Simulation summary

MgCo6As2P2 (Amm2) by DFT-HSE06 => highest Co on-site moment magnitude within atom-centered spheres 1.44 μB
Rb3K2TeO6 (C2/m) by DFT-HSE06 => highest O on-site moment magnitude within atom-centered spheres 0.25 μB
NiAu2F8 (P2_1/c) by DFT-HSE06 => highest Ni on-site moment magnitude within atom-centered spheres 1.76 μB
Li2CuPdCl6 (P1) by DFT-HSE06 => highest Cu on-site moment magnitude within atom-centered spheres 0.65 μB
Ti2I3Cl3 (Pm) by DFT-HSE06 => highest Ti on-site moment magnitude within atom-centered spheres 0.76 μB
TlS2O6F2 (P-3) by DFT-HSE06 => highest Tl on-site moment magnitude within atom-centered spheres 0.30 μB
Li2MnCl6 (P2_1/c) by DFT-HSE06 => highest Mn on-site moment magnitude within atom-centered spheres 3.19 μB
PdNb3S6 (P6_322) by DFT-HSE06 => highest Pd on-site moment magnitude within atom-centered spheres 0.64 μB